Calculated properties

At the HSE06+D3 level, Pb2HfSe4 (Pbam) shows a formation energy from the elements of -0.96 eV/atom.

At the r2SCAN with independent particles and HSE06's gap, at long wavelengths level, β-BaCu2S2 (gap: HSE06, wavelength: 589, thickness: 500) shows an independent-particle refractive index in the long-wavelength limit of 2.75 and an independent-particle birefringence Δn in the long-wavelength limit of 0.024.

At the r2SCAN level, AcAgO2 (R-3m) shows an electronic dielectric constant of 4.23.

At the r2SCAN level, CrTcAl2 (Fm-3m) shows a bulk modulus B0 of 161 GPa.